| compound | space group | method | remark | result |
|---|---|---|---|---|
| SbAlB2P4 | Pm | r²SCAN+SOC | - | unit cell volume 133.7 Å³; number of atoms in the cell 8 |
| LiSn2N3 | Cmc21 | HSE06 | - | unit cell volume (24 atoms) 336.2 Å³ |
| BaSrSn | F-43m | HSE12 | - | unit cell volume 558.3 Å³; number of atoms in the cell 12; volume per atom 46.53 Å³ |
| Nb2TiMoO8 | Cm | r2SCAN | not the ground state; doubtful | volume of the conventional unit cell 316.5 Å³; number of formula units Z 2; volume per atom 13.19 Å³ |
| Li3AuO | Pm-3m | PBE | - | unit cell volume 63.14 Å³; number of formula units Z 1 |
| CoRuGeSi | P4mm | MACE-MPA-0 (machine-learned potential) | - | unit cell volume 52.67 Å³; number of formula units Z 1 |
| Ra3SrO4 | Cmmm | PET-MAD-S 1.6+D3(BJ) (machine-learned potential) | - | cell volume V 345.0 Å³; number of atoms in the cell 16; volume per atom 21.56 Å³ |
| Cu2TiTe4 | P-3m1 | r²SCAN+D4 | - | volume of the conventional unit cell 178.4 Å³; number of formula units Z 1; volume per atom 25.49 Å³ |